Computed values

Calculations on Al7PAs2Sb4 (R3m) with DFT (PBEsol) yield a unit cell volume (hexagonal axes, 42 atoms) of 1097 Å³.
Calculations on VCoCuO6 (P21) with DFT (r2SCAN) yield a unit cell volume of 167.4 Å³, a number of formula units Z of 2 and a volume per atom of 9.300 Å³.
With r²SCAN+rVV10, we obtain for NaIn5Se8 (F-43m) a unit cell volume (Z = 4) of 1499 Å³ and a volume per atom of 26.76 Å³.
With r²SCAN+rVV10, we obtain for NiGa2Sb3 (Imm2) a unit cell volume (12 atoms) of 315.4 Å³.
With DFT (PBEsol), we obtain for LuBr2 (Fm-3m) a unit cell volume of 312.8 Å³ and a number of formula units Z of 4.
With DFT (PBEsol), we obtain for Al2ZnNiEu (Fmm2) a unit cell volume (Z = 4) of 356.6 Å³ and a volume per atom of 17.83 Å³.
Calculations on SrS (Pm-3m) with DFT (PBEsol) yield a unit cell volume (2 atoms) of 46.82 Å³.
Calculations on Rb2RuTaO6 (Fm-3m) with DFT (r2SCAN) yield a unit cell volume of 506.0 Å³ and a number of formula units Z of 4.